{"formula": "LaScO3", "sg": "P3m1", "xc": "SevenNet-l3i5+D3(BJ) (machine-learned potential)", "unit-cell volume [Å³]": 69.04, "number of atoms in the cell": 5}
{"formula": "CsLaFeTaO6", "sg": "F-43m", "xc": "r2SCAN meta-GGA", "unit-cell volume (40 atoms) [Å³]": 529.8}
{"formula": "TlGeBO5", "sg": "C2/c", "xc": "r2SCAN meta-GGA", "unit-cell volume [Å³]": 315.5, "number of atoms in the cell": 32}
{"formula": "La3Sn4Ge2", "sg": "C2/m", "xc": "HSE06 hybrid DFT", "unit-cell volume (Z = 2) [Å³]": 498.5, "volume per atom [Å³]": 27.70}
{"formula": "ZnCN3H6I3", "sg": "P1", "xc": "r2SCAN+rVV10", "unit-cell volume (14 atoms) [Å³]": 248.5, "volume per atom [Å³]": 17.75}
{"formula": "TiSnSi2O8", "sg": "P3", "xc": "SevenNet-0 (machine-learned potential)", "unit-cell volume [Å³]": 234.5, "number of formula units Z": 1, "volume per atom [Å³]": 19.55}
{"formula": "NaHoO2", "sg": "R-3m", "xc": "SevenNet-0 (machine-learned potential)", "unit-cell volume (hexagonal axes) [Å³]": 168.7, "number of formula units Z": 3}
{"formula": "Zr8Co3Ni", "sg": "P422", "xc": "PET-OMat-S (machine-learned potential)", "unit-cell volume (12 atoms) [Å³]": 221.8}
{"formula": "V6NiSn", "sg": "Pm-3", "xc": "r2SCAN meta-GGA", "unit-cell volume (8 atoms) [Å³]": 110.8, "volume per atom [Å³]": 13.85}
{"formula": "Ba2RuTaO6", "sg": "P4/mmm", "xc": "PET-OMat-S (machine-learned potential)", "unit-cell volume (Z = 1) [Å³]": 137.7}
{"formula": "Ba4TeO3", "sg": "Pm-3m", "xc": "PET-MAD-S 1.6 (machine-learned potential)", "unit-cell volume [Å³]": 229.5, "number of atoms in the cell": 8, "volume per atom [Å³]": 28.68}
{"formula": "K2Pb2S3", "sg": "I213", "xc": "r2SCAN meta-GGA", "unit-cell volume [Å³]": 898.0, "number of atoms in the cell": 28}
{"formula": "NaAuH2", "sg": "R-3m", "xc": "HSE06 hybrid DFT", "unit-cell volume (hexagonal axes) [Å³]": 182.1, "number of formula units Z": 3}
{"formula": "ZrTiPd4", "sg": "Cmmm", "xc": "MACE-MPA-0 (machine-learned potential)", "unit-cell volume [Å³]": 200.5, "number of atoms in the cell": 12, "volume per atom [Å³]": 16.71}
{"formula": "VMoNbS6", "sg": "Cm", "xc": "HSE06+D3(BJ)", "unit-cell volume [Å³]": 300.1, "number of formula units Z": 2}
{"formula": "SrSnO3", "sg": "Imma", "xc": "rigid-ion Morse (force field)", "unit-cell volume [Å³]": 267.6, "number of atoms in the cell": 20}
{"formula": "HfTa2Mo3", "sg": "P4/mmm", "xc": "r2SCAN meta-GGA", "unit-cell volume [Å³]": 102.8, "number of formula units Z": 1}
{"formula": "Sc2Te2S", "sg": "R-3m", "xc": "vdW-DF-C09", "unit-cell volume (hexagonal axes, Z = 3) [Å³]": 364.0}
{"formula": "Sc2GeO2", "sg": "I4/mmm", "xc": "r2SCAN+rVV10", "unit-cell volume (Z = 2) [Å³]": 156.6, "volume per atom [Å³]": 15.66}
{"formula": "Cs3NaSe", "sg": "Pm-3m", "xc": "HSE06 hybrid DFT", "unit-cell volume [Å³]": 351.7, "number of atoms in the cell": 5}
{"formula": "BaPbBr4", "sg": "Pmn21", "xc": "r2SCAN+rVV10", "unit-cell volume [Å³]": 386.2, "number of atoms in the cell": 12}
{"formula": "C15 GdFe2", "xc": "B3LYP", "unit-cell volume [Å³]": 425.8, "number of formula units Z": 8}
{"formula": "Zn4Pd2GaAl", "sg": "P-6m2", "xc": "PET-OMat-S (machine-learned potential)", "unit-cell volume [Å³]": 127.6, "number of atoms in the cell": 8}
{"formula": "LiSrBS3", "sg": "Pnma", "xc": "r2SCAN meta-GGA", "unit-cell volume (24 atoms) [Å³]": 487.0, "volume per atom [Å³]": 20.29}